| Compound | Space group | System | measured | Functional | Remark | Heat of formation [eV/atom] |
|---|---|---|---|---|---|---|
| IrPS | Pca21 | - | - | r2SCAN+rVV10 | - | -0.90 |
| SrTl2 intermetallic | P6_3/mmc | - | - | r2SCAN+rVV10 | - | -0.46 |
| tin mercury sulfide (SnHgS2) | P-4m2 | - | - | DFT-r2SCAN | doubtful: it includes the strain energy of another functional's geometry | -0.12 |
| RbSbCl6 | F-43m | - | - | DFT-PBE | - | -1.11 |
| Nb5Re4Ir9Pd2 | P4/mmm | - | - | DFT-r2SCAN | - | -0.44 |
| ordered Zr0.5Ti0.5SeS2 | Pm | - | - | r2SCAN+rVV10 | - | -1.22 |
| CsCuH2S2 | P21/c | - | - | r2SCAN+rVV10 | - | -0.53 |
| nickel tin telluride (Ni3Sn2Te2) | R-3m | - | - | DFT-PBEsol | - | -0.15 |
| uranium oxide (UO3) | Pnma | spin polarisation off | UO3 (α): formation enthalpy = -291.8 kcal/mol (298 K, solution calorimetry) | DFT-r2SCAN | - | -3.21 |
| ScMgNiIn intermetallic | F-43m | - | - | DFT-r2SCAN | - | -0.30 |
| Mg3Hg3CdPb | R-3m | - | - | DFT-PBEsol | - | -0.15 |
| B-Ta2O5 | - | - | Ta2O5 (β): formation enthalpy = -489 kcal/mol (powder, 298.15 K, combustion bomb calorimetry) | DFT-HSE06 | - | -2.93 |